Computed values

When Ni2AuAgPb4 intermetallic in P2/m is calculated with MACE-MPA-0 (machine-learned potential), the cell volume is 182.1 Å³ and the number of formula units Z is 1.
We ran r2SCAN meta-GGA on stannite copper zinc silicon sulfide and found that its volume of the conventional unit cell (16 atoms) is 286.2 Å³.